DFT results

amorphous copper-zirconium alloy (75 at.% Cu and 25 at.% Zr) / r2SCAN meta-GGA (remark: a learned potential made the glass; some cells are partly ordered) / phonon entropy at 300 K: 4.26 k_B per atom / energy of zero-point motion: 28.8 meV/atom